| Formula | Symmetry | Theory | Result |
|---|---|---|---|
| Yb4Ni13C4 | Cmmm, no. 65 | DFT (r2SCAN) | cell volume 527.1 Å³; number of formula units Z 2; volume per atom 12.55 Å³ |
| YbPdCu4 | F-43m, no. 216 | hybrid DFT (HSE06) | cell volume (24 atoms) 361.1 Å³ |
| ZrNbGe2Sb2 | P4mm | HISS | cell volume (6 atoms) 117.6 Å³; volume per atom 19.61 Å³ |
| Cu3HfTa3O11 | C2/c, no. 15 | DFT (r2SCAN) | cell volume (Z = 4) 856.8 Å³ |
| EuAuSb | P63/mmc, no. 194 | hybrid DFT (HSE06) | cell volume (6 atoms) 165.4 Å³; volume per atom 27.57 Å³ |
| SrCe4S8 | C2/m, no. 12 | r2SCAN+rVV10 | cell volume (26 atoms) 800.0 Å³ |
| Mg3ZnO4 | P4/nmm, no. 129 | SevenNet-l3i5 (machine-learned potential) | cell volume 156.7 Å³; number of formula units Z 2 |
| HfAu3 | Pmmn, no. 59 | HSEsol | cell volume 139.8 Å³; number of formula units Z 2 |
| GeP | R3m, no. 160 | DFT (r2SCAN) | cell volume (hexagonal axes) 274.4 Å³; number of atoms in the cell 12 |
| MnGe2 | C2/m, no. 12 | DFT (PBEsol) | cell volume (Z = 4) 168.5 Å³; volume per atom 14.04 Å³ |
| In2TeSe | Cm | MACE-MPA-0+D3(BJ) (machine-learned potential) | cell volume (24 atoms) 783.6 Å³ |
| Ba6Mo3O14 | P3, no. 143 | SevenNet-l3i5 (machine-learned potential) | cell volume 439.5 Å³; number of atoms in the cell 23; volume per atom 19.11 Å³ |